At the r²SCAN shifted to the HSE06 gap level, AgAlS2 (space group R3m) shows a RI at 589 nm (polarization ⊥ c) of 2.61 and a n (E ∥ c, λ = 589 nm) of 2.86. Experimentally, AgAlS2 (chalcopyrite, I-42d) has a refractive index of 2.3. According to r2SCAN, the (001) surface of Be4Te3Se (space group P-4m2) (ending in half a plane of Be over Te, Be, Te, Be and Te, from the bulk band edges) has a VBM depth below vacuum of 5.23 eV. According to r2SCAN, Zn2SiS4 (space group I-4) has a computed VBM–CBM gap of 2.23 eV. At the r²SCAN+rVV10 level, LiHf4N5 (space group I4/m) shows a volume per atom of 11.2 A^3/atom. At the HSE06 level, interstitial H in Ba2GaNbO6 (space group Fm-3m) shows a donor level (0/+) above Ev of 4.00 eV, a donor ionization energy (0/+) of 0.81 eV, an acceptor ionization energy (-/0) of 4.50 eV and an acceptor level (-/0) below Ec of 0.31 eV. At the PBEsol level, HfZrNi4Si4 (space group Cmmm) (m/n superlattice, m = 1, n = 1) shows a volume per atom of 13.3 A^3/atom. At the r²SCAN+U level, farringtonite-type Co3(PO4)2 shows an avg. Bader charge (Co) of 1.47 e, an avg. Bader charge (P) of 3.88 e and an avg. Bader charge (O) of -1.52 e. At the r²SCAN shifted to the HSE06 gap level, AlTaO4 (space group P2_1/c) shows a 589 nm refractive index for polarization 25° off the c-axis of 2.03, a RI at 589 nm (along b) of 2.06 and a refractive index at 589 nm in a direction 49° from the a axis of 2.20. According to r2SCAN, Ta6V7 (space group R-3m) has a first-neighbor distance r(V–V) of 2.49 angstrom and a first-neighbor distance r(Ta–Ta) of 2.55 angstrom. At the r2SCAN level, Sc3SnSe2 (space group Immm) shows an ε′(633 nm) of 5.0 and an imaginary relative permittivity (2nk) at 633 nm of 13. According to r2SCAN, CaMn3N3 (space group P2_1/m) has a bulk modulus B0 of 102 GPa. According to r2SCAN, ZnNi2O4 (space group I4_1/a) has an energy above the hull (EAH) of 0.0 meV per atom, an atomisation energy per atom of 4.44 eV per atom and a ρ_calc of 5.99 g/cm³.